With DFT (r2SCAN), we obtain for Si8P5S2 [C2/m] a total spin moment of 0.00 μB/formula unit.
Calculations on Ag2CuMnCl6 [R3] with r²SCAN+U+rVV10 yield a total spin moment of 4.0 μB/formula unit.
With DFT-PBEsol, we obtain for LaCrCl5F [I4mm] (remark: another spin order may be lower) a total spin moment of 3.00 μB/formula unit.
Calculations on Sr12Fe7WO28 [P4mm] with r²SCAN+U (remark: the magnetic order is undecided) yield a total spin moment of 30.00 μB/formula unit.
Calculations on CuHfO3 [P63cm] with r²SCAN+U (remark: the magnetic order is undecided) yield a total spin moment of 0.00 μB/formula unit.
Calculations on Ga2Ta3W3N9 [P31m] with DFT (r2SCAN) yield a total spin moment of 0.00 μB/formula unit.
Calculations on FeAlNP [P3m1] with DFT (LDA) (remark: not the ground state) yield a total spin moment of 3.60 μB/formula unit.
With r²SCAN+rVV10, we obtain for BiRhRuO6 [P21/m] a total spin moment of 0.00 μB/formula unit.
With DFT (r2SCAN), we obtain for Cu2GeTeS2 [Imm2] a total spin moment of 0.00 μB/formula unit.
With r²SCAN+rVV10, we obtain for YZrSb [I4/mmm] (remark: the magnetic order is undecided) a total spin moment of 0.34 μB/formula unit.
With DFT (r2SCAN), we obtain for Ca2Lu6Hf2Te15 [P-1] a total spin moment of 0.00 μB/formula unit.
Calculations on KGd2CuSe4 [Cmcm] with r²SCAN+rVV10 yield a total spin moment of 0.00 μB/formula unit.
With DFT (r2SCAN), we obtain for ThCo2Be3Al6 [P6/mmm] a total spin moment of 0.00 μB/formula unit.
Calculations on BiVCl6 [R-3] with TASK (remark: another spin order may be lower) yield a total spin moment of 2.0 μB/formula unit.
With DFT (r2SCAN), we obtain for Mg6MnS8 [Fm-3m] a total spin moment of 0.00 μB/formula unit.
Calculations on KAg2PrI6 [C2] with r²SCAN+rVV10 (remark: 4f moments left out) yield a total spin moment of 0.00 μB/formula unit.
With DFT (r2SCAN), we obtain for MgPdSn [F-43m] a total spin moment of 0.00 μB/formula unit.
With DFT (r2SCAN), we obtain for SrAu2GeSe4 [I222] a total spin moment of 0.00 μB/formula unit.
With DFT-PBE, we obtain for BaCa3Sb2 [P4/nmm] a total spin moment of 0.00 μB/formula unit.
Calculations on MgNi2O3 [P-3m1] with r²SCAN+U yield a total spin moment of 0.00 μB/formula unit.
With DFT (r2SCAN), we obtain for CaAu2(CN)4 [C2/m] a total spin moment of 0.00 μB/formula unit.
With DFT (r2SCAN), we obtain for strontium tetraphosphate [P-1] a total spin moment of 0.00 μB/formula unit.
With DFT (r2SCAN), we obtain for RbNaO [P4/nmm] a total spin moment of 0.00 μB/formula unit.
With hybrid DFT (HSE06), we obtain for corundum-type thallium(III) oxide a total spin moment of 0.00 μB/formula unit.
Calculations on Sc3CBi [Pm-3m] with DFT-PBE yield a total spin moment of 0.00 μB/formula unit.
With DFT (r2SCAN), we obtain for Li3ScO3 [Cm] a total spin moment of 0.00 μB/formula unit.
With DFT (r2SCAN), we obtain for VB4 [Pnnm] a total spin moment of 0.00 μB/formula unit.
With r²SCAN+rVV10, we obtain for Nb2OCl7 [Fmm2] a total spin moment of 0.00 μB/formula unit.
With HSE06+D3, we obtain for KPS2 [Pnma] a total spin moment of 0.00 μB/formula unit.
Calculations on NHCl4 [P-1] with HSE06+D3 yield a total spin moment of 0.00 μB/formula unit.
Calculations on TaO2F [P4/mbm] with DFT (r2SCAN) yield a total spin moment of 0.00 μB/formula unit.
Calculations on Ni3Pd5Ag [I4mm] with DFT (r2SCAN) yield a total spin moment of 3.80 μB/formula unit.